DFT results

| Crystal | Space group | Functional | Result |
|---|---|---|---|
| TaIrTe4 | Pmn21 | r²SCAN+rVV10 | states at Fermi level with spin-orbit coupling 0.13 per eV per atom |
| tetragonal Au₄Si | I4̄2m | r2SCAN | states at Fermi level with spin-orbit coupling 0.10 per eV per atom |
| Ni5Ir4 | I4/mmm | r2SCAN | states at Fermi level with spin-orbit coupling 1.13 per eV per atom; cohesive energy with spin-orbit coupling 5.37 eV/atom |
| tetragonal AuPd₇Ge₂ | I4/mmm | r2SCAN | states at Fermi level with spin-orbit coupling 0.35 per eV per atom |
| tetragonal WV₂Si₂ | P4/mbm | r2SCAN | states at Fermi level with spin-orbit coupling 0.70 per eV per atom; cohesive energy with spin-orbit coupling 5.63 eV/atom |
| half-Heusler PdMnSb | - | r2SCAN | states at Fermi level with spin-orbit coupling 0.30 per eV per atom |
| tetragonal InPt₆Rh₂ | P4₂/mnm | r2SCAN | states at Fermi level with spin-orbit coupling 1.03 per eV per atom |
| Ta5Nb4In2 | C2/m | r2SCAN | states at Fermi level with spin-orbit coupling 0.96 per eV per atom |